Calculated properties

According to vdW-DF-cx, Ta2VC3 (P-6) has a cell volume of 66.43 Å³, a number of atoms in the cell of 6 and a volume per atom of 11.07 Å³.
According to PET-OMat-S+D3(BJ) (machine-learned potential), GaBP2 (P3m1) has a volume of the unit cell (8 atoms) of 124.0 Å³.
At the PET-OMat-S (machine-learned potential) level, Al4B3Sb7 (Imm2) shows a unit-cell volume of 693.7 Å³ and a number of atoms in the cell of 28.
At the DFT-PBEsol level, CaNiSn (P4/nmm) shows a unit cell volume of 131.0 Å³ and a number of atoms in the cell of 6.
At the DFT-PBEsol level, Au5Ni3Sn8 (P-3m1) shows a unit cell volume of 319.2 Å³ and a number of atoms in the cell of 16.
According to r²SCAN+rVV10, CoPSe (cobalt phosphoselenide) (Pca21) has a unit-cell volume (12 atoms) of 172.7 Å³.
At the MACE-MPA-0 (machine-learned potential) level, TcNi3 (Pm-3m) shows a conventional cell volume of 47.84 Å³ and a number of formula units Z of 1.
According to DFT (r2SCAN), Cs3RbGa4H4 (Pm) has a cell volume V of 418.0 Å³ and a number of formula units Z of 1.
At the DFT (r2SCAN) level, KTlBa2F8 (P2/m) shows a unit cell volume of 216.7 Å³ and a number of atoms in the cell of 12.
At the HSEsol+SOC level, PtCuAl2 (Cmme) shows a unit cell volume of 216.4 Å³ and a number of atoms in the cell of 16.
At the DFT (r2SCAN) level, RbMnFeS3 (Ama2) shows a volume of the unit cell of 599.0 Å³, a number of atoms in the cell of 24 and a volume per atom of 24.96 Å³.
At the hybrid DFT (HSE06) level, Pt4AgTiCu4 (Pmmm) shows a volume of the conventional unit cell of 141.5 Å³ and a number of formula units Z of 1.
According to DFT-PBEsol, Zr2S (P-3m1) has a volume of the unit cell (Z = 1) of 59.06 Å³.
At the DFT (r2SCAN) level, GeAs4O12 (Pbcn) shows a conventional cell volume of 1069 Å³ and a number of formula units Z of 4.
At the PET-OMat-S (machine-learned potential) level, RbKCuAs (Ama2) shows a volume of the conventional unit cell (16 atoms) of 486.0 Å³ and a volume per atom of 30.37 Å³.
At the DFT (r2SCAN) level, MoWN2 (P-6m2) shows a unit cell volume of 40.61 Å³ and a number of atoms in the cell of 4.
At the DFT-PBEsol level, NaCuIn2Se4 (Fmm2) shows a volume of the unit cell (32 atoms) of 858.8 Å³ and a volume per atom of 26.84 Å³.
According to DFT (r2SCAN), Sr2Zn2O2TeSe (P3m1) has a unit cell volume (8 atoms) of 176.3 Å³.
At the r²SCAN+D4 level, Sb16Te3 (R-3m) shows a unit cell volume (hexagonal axes) of 1784 Å³ and a number of formula units Z of 3.
At the r²SCAN+rVV10 level, Zn5CN2 (C222) shows a unit cell volume of 2138 Å³ and a number of atoms in the cell of 160.
According to DFT (r2SCAN), CaPb2O5 (P-1) has a volume of the unit cell of 237.1 Å³ and a number of atoms in the cell of 16.
At the DFT-PBE level, MgZnSe2 (R-3m) shows a cell volume (hexagonal axes) of 245.9 Å³ and a number of atoms in the cell of 12.
At the vdW-DF3-opt2 level, GaN (gallium nitride) (P42/mnm) shows a conventional cell volume (8 atoms) of 96.55 Å³.
At the PET-OMAD-S (machine-learned potential) level, Cd3ZnS2Se2 (Cm) shows a volume of the unit cell of 399.0 Å³ and a number of formula units Z of 2.
At the DFT (r2SCAN) level, AsF3 (arsenic trifluoride) (Fm-3m) shows a cell volume (16 atoms) of 154.6 Å³ and a volume per atom of 9.665 Å³.
At the r²SCAN+rVV10 level, KCmS2 (R-3m) shows a volume of the conventional unit cell (hexagonal axes) of 319.3 Å³ and a number of atoms in the cell of 12.
At the DFT (r2SCAN) level, BaAg6Ga2 (P4/mmm) shows a cell volume V (9 atoms) of 187.2 Å³.
According to DFT (r2SCAN), AlB2-type calcium disilicide (P6/mmm) has a unit cell volume of 61.42 Å³ and a number of formula units Z of 1.
At the hybrid DFT (HSE06) level, UGe3 (Pm-3m) shows a conventional cell volume (Z = 1) of 71.99 Å³.
At the PET-OMAD-S (machine-learned potential) level, Ag2HgPbSTe3 (Cm) shows a unit cell volume of 497.6 Å³, a number of formula units Z of 2 and a volume per atom of 31.10 Å³.
According to DFT-PBE, ZrSnO4 (I41/a) has a cell volume V (24 atoms) of 282.7 Å³ and a volume per atom of 11.78 Å³.
At the PET-OMat-S (machine-learned potential) level, zinc-blende BeS (F-43m) shows a volume of the conventional unit cell of 116.0 Å³ and a number of atoms in the cell of 8.